- AlGaP2 [Cm]: PET-MAD-S 1.6 (machine-learned potential) volume of the conventional unit cell 489.1 Å³, number of atoms in the cell 24
- Ca2Pb4Se3Te3 [Pmmm, #47]: PBEsol cell volume 365.2 Å³, number of formula units Z 1, volume per atom 30.43 Å³
- MoO [P-1, #2]: r2SCAN volume of the unit cell 968.8 Å³, number of formula units Z 40
- Ir7Sn [Fm-3m, #225]: PBEsol unit-cell volume 467.7 Å³, number of atoms in the cell 32, volume per atom 14.61 Å³
- Ba2AlCr2F11 [P32]: r²SCAN+U volume of the unit cell 673.4 Å³, number of formula units Z 3
- beta-MnS [F-43m]: r²SCAN+rVV10 cell volume V (8 atoms) 167.8 Å³
- GaIr3La3 [Cmcm, #63]: r2SCAN cell volume V 639.2 Å³, number of formula units Z 4
- Br6CdK2Sn [R3, #146]: PBEsol cell volume V (hexagonal axes) 1006 Å³, number of atoms in the cell 30
- InS3Sb [R-3, #148]: r²SCAN+rVV10 cell volume V (hexagonal axes, Z = 6) 732.0 Å³, volume per atom 24.40 Å³
- Co13Nd2Ru4 [R3m, #160]: r2SCAN cell volume V (hexagonal axes, Z = 3) 796.3 Å³
- CoMo3Ni2Si3 [P3m1, #156]: MACE-MPA-0 (machine-learned potential) volume of the conventional unit cell (9 atoms) 129.7 Å³
- AgCa2Ga [Fm-3m, #225]: PBEsol volume of the unit cell (Z = 4) 381.9 Å³
- Co3Fe2Pt3 [P-4m2, #115]: PBEsol volume of the conventional unit cell 100.7 Å³, number of atoms in the cell 8
- In4IrPt3Sr2 [P-4m2, #115]: PBEsol unit cell volume (Z = 1) 224.5 Å³
- Co3Pb2 [R-3m]: EAM (force field) (remark: doubtful: it relaxed to a cell whose proportions differ from the given one's by over 8%) unit cell volume (hexagonal axes, Z = 6) 548.1 Å³
- InSn2Sb3 [Cmcm]: r2SCAN conventional cell volume 688.9 Å³, number of formula units Z 4, volume per atom 28.70 Å³